Computed values

r²SCAN with HSE06 band edges predicts that Cl_O in CoBO3 in R-3c (atomic chemical potentials pinned by the products of host decomposition) has a formation energy (E_F = E_g/2) of 4.64 eV.
HSE06, on the structure from r²SCAN+U, of the electrons alone, at long wavelengths gives CoCaSi2O6 pyroxene an optical refractive index of 1.737 and a Δn of 0.034.
r²SCAN+U gives PuK2CsO5 in Immm a number of 5p electrons per cesium atom in filled states of 5.9, a centre of gravity of the occupied Cs 5p states with respect to the top of the valence band of -7.05 eV, a number of 3p electrons per potassium atom in filled states of 6.0, a centre of gravity of the occupied K 3p states with respect to the top of the valence band of -12.19 eV, a number of 6d electrons per plutonium atom in filled states of 1.7 and a centre of gravity of the occupied Pu 6d states with respect to the top of the valence band of -3.01 eV.
r²SCAN+rVV10 predicts that C3H7NO7Zn in P212121 has an effective hole mass parallel to b of 2.3 mₑ, a hole mass along the a-axis of 4.4 mₑ and a hole mass parallel to the c-axis of 7.4 mₑ.
r²SCAN+rVV10 gives PaSeSBr in P3m1 a mean Bader effective charge Q_B of Pa of 2.27 e, a mean Bader effective charge Q_B of Se of -0.84 e, a mean Bader effective charge Q_B of S of -0.93 e and a mean Bader effective charge Q_B of Br of -0.50 e.
r²SCAN+SOC predicts that SrLuCuS3 in Cmcm has an intrinsic Seebeck coefficient at 900 K of -392 μV K⁻¹.
r²SCAN+rVV10 predicts that CdN2H6F2 in C2/m has a N–H nearest-neighbor distance of 1.01 angstrom, a H–F nearest-neighbor distance of 1.86 angstrom and a Cd–N nearest-neighbor distance of 2.25 angstrom.
r²SCAN+rVV10 gives SnC6Si in Amm2 (+1% uniaxial strain along [010]) a strain energy of 0.070 meV/atom and a σ_uniaxial (tensile > 0) of 0.210 GPa.
WC predicts that full-Heusler Pd2MgSb has a density of states N(E) averaged over approximately E_F ± 0.2 eV of 0.318 states/eV per atom and a mean Fermi velocity ⟨v_F⟩ of 8.024 10⁵ m/s.
r²SCAN+rVV10 predicts that hafnium germanate (112) covered by AuSn4(010) has a minimum distance across the interface d_min of 2.13 angstrom and a dipole-induced potential shift at the interface of -0.776 eV.
r²SCAN with hybrid band edges predicts that amorphous Si0.8Al0.2O1.9 on monolayer WS2 (remark: a learned potential made the glass; this method failed its lab check) has a CBO (Si0.8Al0.2O1.9 relative to WS2) of 2.526 eV and a VBO (WS2 relative to Si0.8Al0.2O1.9) of 4.361 eV.
optB88-vdW predicts that MgHf2C in R-3m has a density of states N(E) averaged over approximately E_F ± 0.2 eV of 0.452 states/eV per atom, a mean Fermi velocity ⟨v_F⟩ of 3.707 10⁵ m/s and an energy relative to the P63/mmc phase of -20.35 meV/atom.